{"formula": "Sn2AgKI6", "sg": "R3", "xc": "r2SCAN+rVV10", "energy above hull [meV/atom]": 47, "cohesive energy [eV/atom]": 2.64, "density [g/cm³]": 4.76, "formation energy with spin-orbit coupling [eV/atom]": -0.644}
{"formula": "K3SmP2O8", "sg": "P2_1/m", "xc": "r²SCAN", "remark": "4f levels left out", "energy above hull [meV/atom]": 0.0, "density [g/cm³]": 3.84}
{"formula": "CuK5O2Se", "sg": "P4/mmm", "xc": "r2SCAN+rVV10", "energy above hull [meV/atom]": 0.0, "cohesive energy [eV/atom]": 3.16, "density [g/cm³]": 2.56}
{"formula": "Sc3GaO6", "sg": "Cmc21", "xc": "r²SCAN", "energy above hull [meV/atom]": 61, "cohesive energy [eV/atom]": 6.55, "density [g/cm³]": 4.52}
{"formula": "AlFeCuO4", "sg": "C222_1", "xc": "r2SCAN+U", "energy above hull [meV/atom]": 81, "density [g/cm³]": 4.96}
{"formula": "W2Fe3Ba5O15", "sg": "C2/m", "xc": "r2SCAN+U", "energy above hull [meV/atom]": 7, "density [g/cm³]": 7.27}
{"formula": "KAuPSeS2", "sg": "C2/m", "xc": "r2SCAN+rVV10", "energy above hull [meV/atom]": 2, "cohesive energy [eV/atom]": 3.50, "density [g/cm³]": 4.62, "formation energy with spin-orbit coupling [eV/atom]": -0.633}
{"formula": "CaTiO5P", "sg": "C2/c", "xc": "r2SCAN+U", "energy above hull [meV/atom]": 2, "density [g/cm³]": 3.51}